Computed values

La3CS2 (C2/c)
functional: r²SCAN
intensity reflection coefficient at 450 nm: 21 %
intensity reflection coefficient at 550 nm: 24 %
intensity reflection coefficient at 633 nm: 24 %
intensity reflection coefficient at 650 nm: 24 %

MgSiO$_3$ (magnesium metasilicate) (C2/m, no. 12)
functional: r²SCAN
hole effective mass (harmonic mean over directions): 2.584 m_0

YP$_5$ (yttrium pentaphosphide) (P2$_1$/m, no. 11)
functional: r²SCAN
dω_max/dP: 4.8 cm-1/GPa
Grüneisen parameter of the highest-frequency mode: 0.64
minimum Grüneisen coefficient of vibrational modes with wavenumbers of at least 50 cm-1: 0.1
K: 67 GPa

SrAgZn$_2$F$_8$ (I-4, no. 82)
functional: HSE06
calculated band gap: 2.3 eV

Cs$_2$KCo$_3$Se$_6$ (C2/m, no. 12), +2.4% (100) biaxial strain
functional: GGA-PBEsol
calculated smallest direct gap: 0.446 eV

Sr$_2$PdZn$_2$ (Amm2, no. 38)
functional: r²SCAN
formation energy: -0.4 eV/atom

YSeF (P21/m), Se vacancy, site 2e at 0.16 0.25 0.99
functional: HSE06
remark: further charges may be stable
(+1/+2) thermodynamic transition level above the valence band edge: 2.45 eV
(+1/+2) thermodynamic transition level below the conduction band edge: 0.60 eV
(0/+1) thermodynamic transition level above the valence band edge: 2.71 eV
donor ionization energy (0/+1): 0.34 eV

LaAsTe(001) [Pnma]/CuAlO$_2$(01-12) [R-3m] junction
functional: r2SCAN+rVV10
interfacial work of separation: 0.659 J/m²
shortest interatomic distance across the interface: 2.66 Å
interfacial dipole: 0.294 eV

CrAsS (Pca2$_1$, no. 29)
functional: r²SCAN
average volume per atom: 18 Å^3/atom

Ba$_2$NiRhO$_6$ (Fm-3m, no. 225), (110) face, terminated by 2 O, with Ba$_2$NiRhO$_2$ beneath
functional: r2SCAN+U
μ$_{loc}$ (topmost Rh atoms): 1.06 μ_B
μ$_{loc}$ (topmost Ni atoms): 1.58 μ_B

BC35N2 (Cm)
functional: r2SCAN+rVV10
magnetic moment per atom: 0.0 Bohr magnetons per atom

Ga4Al2P3Sb3 (P3m1), neutral Ga vacancy (site 2 of 4), 36-atom cell
functional: TM
remark: doubtful: the moment doesn't fit the electron count, so bands are partly filled on this k-mesh
calculated HOMO-LUMO energy gap ΔE$_{HL}$: 0.000 eV